Within PBEsol, silver tin antimonide (Ag<sub>12</sub>SnSb<sub>3</sub>) [Fmm2] is found to have a unit-cell volume of 1184 Å³ and a number of formula units Z of 4. potassium sodium phosphide (K<sub>2</sub>NaP) [F-43m] was studied in MACE-MPA-0 (machine-learned potential), where its volume of the conventional unit cell (Z = 4) equals 429.7 Å³ and its volume per atom equals 26.85 Å³. vanadium [Im-3m] was studied in PBEsol, where its unit-cell volume (2 atoms) equals 25.92 Å³. Within r²SCAN, vanadium platinum nitride (V<sub>3</sub>PtN) [C2/m] is found to have a cell volume (20 atoms) of 237.6 Å³. rock salt germanium telluride was studied in r²SCAN, where its unit cell volume equals 213.3 Å³ and its number of formula units Z equals 4. GeC<sub>2</sub>As<sub>4</sub> [Pn-3m] was studied in PET-OMat-S (machine-learned potential), where its unit cell volume equals 1070 Å³ and its number of atoms in the cell equals 14. Within r²SCAN, Co<sub>2</sub>Pt<sub>3</sub>Ga intermetallic [Cmmm] is found to have a unit cell volume (12 atoms) of 166.1 Å³ and a volume per atom of 13.84 Å³. Zr2SiGe [Pmmm] was studied in r²SCAN, where its volume of the conventional unit cell (4 atoms) equals 75.41 Å³. Within rev-vdW-DF2, GeSb2S4 [R3m] is found to have a cell volume V (hexagonal axes) of 487.7 Å³ and a number of atoms in the cell of 21. Within PBEsol, Ga<sub>4</sub>In<sub>4</sub>As<sub>6</sub>SbP [Pm] is found to have a conventional cell volume (16 atoms) of 413.5 Å³. Ga<sub>2</sub>BeSiN<sub>4</sub> [I-42m] was studied in OFR2, where its unit cell volume (16 atoms) equals 157.8 Å³. HfPd8Al2 [Immm] was studied in r²SCAN, where its unit cell volume (Z = 2) equals 339.0 Å³ and its volume per atom equals 15.41 Å³.